| Formula | Space group | Theory | Result |
|---|---|---|---|
| CsCl-type LuHg | - | PET-OMat-S (machine-learned potential) | conventional cell volume 48.46 Å³; number of formula units Z 1 |
| Sr<sub>2</sub>Al<sub>2</sub>Si<sub>2</sub>P<sub>3</sub>N<sub>3</sub> | P1, #1 | DFT-PBEsol | conventional cell volume (12 atoms) 201.0 Å³; volume per atom 16.75 Å³ |